{"compound": "tetragonal Ga5HfMn2", "space_group": "I4/mmm", "system": "spin polarisation off", "method": "rVV10", "remark": "doubtful: it includes the strain energy of another functional's geometry", "energy relative to the FM-initialized state [meV per Mn atom]": 531.5}